Simulation summary

When FeS2 (Pa-3) is measured, the standard entropy is 52.93 J/(mol K) (298 K). According to r2SCAN meta-GGA, pyrite FeS2 has a vibrational entropy (50 K) of 0.9 J/(mol K), a vibrational entropy (100 K) of 6.6 J/(mol K), a vibrational entropy (200 K) of 29.7 J/(mol K), a vibrational entropy (298 K) of 51.6 J/(mol K), a vibrational entropy (600 K) of 98.1 J/(mol K) and a vibrational entropy (1000 K) of 135.0 J/(mol K).

At the r2SCAN meta-GGA level, ScMgPdIn [F-43m] shows an energy above hull of 89 meV/atom, a cohesive energy of 3.63 eV/atom, a states at Fermi level of 0.30 per eV per atom, an unenhanced Sommerfeld coefficient of 2.84 mJ/(mol K²) and a density of 6.51 g/cm³.

According to r2SCAN+rVV10, orthorhombic AgK2As [Cmcm] has a vibrational entropy (50 K) of 29.2 J/(mol K), a vibrational entropy (100 K) of 75.2 J/(mol K), a vibrational entropy (200 K) of 136.8 J/(mol K), a vibrational entropy (298 K) of 174.8 J/(mol K), a vibrational entropy (600 K) of 243.6 J/(mol K) and a vibrational entropy (1000 K) of 294.4 J/(mol K).

According to PBEsol+DMFT, monoclinic TiWSr2O6 [C2/m] (uniaxial [100] strain of -2.4%) has an electronic heat capacity coefficient γ of 8.30 mJ/(mol K²).